First-principles data

K2Be3Te4 (C222) / r2SCAN+rVV10 / unit cell volume (Z = 2): 483.8 Å³ / volume per atom: 26.88 Å³
KIO3 (No. 33) / r2SCAN+rVV10 / unit cell volume (Z = 4): 344.6 Å³
BeZnS2 (I-42d) / r²SCAN / unit cell volume (16 atoms): 269.0 Å³ / volume per atom: 16.81 Å³
KScSTe (No. 160) / r²SCAN / unit cell volume (hexagonal axes): 329.4 Å³ / number of atoms in the cell: 12 / volume per atom: 27.45 Å³